Calculated properties

| Compound | Space group | Case | Functional | Seebeck coefficient with 10¹⁹ electrons per cm³ at 300 K, with scattering in proportion to the density of states [μV/K] | Seebeck coefficient with 10¹⁹ holes per cm³ at 300 K, with scattering in proportion to the density of states [μV/K] |
|---|---|---|---|---|---|
| CsO$_{2}$Sb | C2/c | temperature: 300, bands: hse06, doping: 19 | Boltzmann transport with scattering in proportion to the density of states (r²SCAN's bands fitted to HSE06's, with spin-orbit coupling) | -288 | 513 |
| Au2BrCl | P42cm | temperature: 300, doping: 19 | scattering in proportion to the density of states in r²SCAN | -252 | 346 |